{"compound": "WIrTa metallic glass (atomic ratio W:Ir:Ta = 50:40:10)", "method": "DFT-r2SCAN", "remark": "a learned potential made the glass; not converged", "thermopower at 300 K [uV/K]": 1.1}
{"compound": "amorphous Ta74Si26", "method": "DFT-r2SCAN", "remark": "a learned potential made the glass; not converged", "thermopower at 300 K [uV/K]": 1.5}
{"compound": "amorphous W62N38", "method": "DFT-r2SCAN", "remark": "a learned potential made the glass; not converged", "thermopower at 300 K [uV/K]": -3.3}
{"compound": "amorphous W57Si31Nb12", "method": "DFT-r2SCAN", "remark": "a learned potential made the glass; not converged", "thermopower at 300 K [uV/K]": -3.1}